compound, space group, system, method, result
tetragonal YRh₂NiB, P4/mmm, -2% axial strain in the [100] direction, r2SCAN meta-GGA, lowest zone-center optical phonon frequency (negative if imaginary) 82.42 cm⁻¹
trigonal ordered Ta₀.₅Nb₀.₅Mo₂, P3̄m1, -, HISS, lowest zone-center optical phonon frequency (negative if imaginary) 168.0 cm⁻¹
tetragonal SrNi₂Si₂, I4/mmm, -, DFT (PBEsol), lowest zone-center optical phonon frequency (negative if imaginary) 121.7 cm⁻¹
LiMgPdSn-type MnCoNiAl, -, -, HSE06 hybrid DFT, lowest zone-center optical phonon frequency (negative if imaginary) 226.9 cm⁻¹
hexagonal SrCaNI, P6₃mc, -, r2SCAN meta-GGA, lowest zone-center optical phonon frequency (negative if imaginary) 49.34 cm⁻¹; average lattice thermal conductivity at 300 K 2.926 W/mK; in-plane (⊥ c) lattice thermal conductivity at 300 K 3.312 W/mK; κph ∥ c at 300 K 2.156 W/mK; average lattice thermal conductivity of the isotopically pure crystal at 300 K 2.931 W/mK
rhombohedral Mg₃Ga₂O₆, R3m, -, DFT (PBEsol), "lowest zone-center optical phonon frequency (negative if imaginary) 62.13 cm⁻¹; relative permittivity εr (electronic contribution, averaged over directions) 3.653; average lattice thermal conductivity at 300 K 6.683 W/mK; in-plane (⊥ c) lattice thermal conductivity at 300 K 7.992 W/mK; average lattice thermal conductivity of the isotopically pure crystal at 300 K 6.767 W/mK; long-wavelength index of refraction (isotropic average) 1.911"
tetragonal La₅YAu₄Cd₂, I4mm, -, MACE-MPA-0 (machine-learned potential), lowest zone-center optical phonon frequency (negative if imaginary) 12.60 cm⁻¹
cubic manganese hexafluorozirconate, Fm3̄m, -, HSE06 hybrid DFT, lowest zone-center optical phonon frequency (negative if imaginary) 28.03 cm⁻¹
rhombohedral ordered CdS₀.₆Se₀.₄, R3̄m, -, PET-MAD-S 1.6 (machine-learned potential), lowest zone-center optical phonon frequency (negative if imaginary) 44.00 cm⁻¹
tetragonal NaCdP, P4/nmm, -, DFT (PBEsol), lowest zone-center optical phonon frequency (negative if imaginary) 86.97 cm⁻¹
rhombohedral Ga₃AlAs₂Sb₂, R3m, -, MACE-MPA-0 (machine-learned potential), lowest zone-center optical phonon frequency (negative if imaginary) 40.74 cm⁻¹
triclinic C₃H₆N₈, P1̄, under 0.5 GPa, rVV10, lowest zone-center optical phonon frequency (negative if imaginary) 54.73 cm⁻¹